crystal; symmetry; functional; remark; HSE06-calculated average altermagnetic (AM) splitting of opposite-spin bands [eV]
Sr2OsO5; C2/c; a study of an altermagnet's splitting in HSE06 (with r2SCAN's k-mesh correction); from a coarse k-mesh; 0.045
Sr3OsO6; P2_1/c; a test of r2SCAN's magnetic order (no splitting calculated); -; 0.000